| compound | space group | theory | result |
|---|---|---|---|
| CaSi(BO3)2 | R-3, #148 | DFT (r2SCAN) | elastic constant (C15) -28.3 GPa |
| V4MoRu | P4/mmm, #123 | DFT (r2SCAN) | elastic constant (C11) 417 GPa; elastic constant (C12) 150 GPa; elastic constant (C13) 149 GPa; elastic constant (C33) 405 GPa; elastic constant (C44) 67.2 GPa; elastic constant (C66) 77.1 GPa |
| V2RuRh | Amm2 | DFT (r2SCAN) | elastic constant (C11) 355 GPa; elastic constant (C12) 177 GPa; elastic constant (C13) 193 GPa; elastic constant (C22) 380 GPa; elastic constant (C23) 202 GPa; elastic constant (C33) 327 GPa |
| TaAlB4 | Immm, #71 | DFT (r2SCAN) | elastic constant (C44) 126 GPa; elastic constant (C55) 174 GPa; elastic constant (C66) 207 GPa |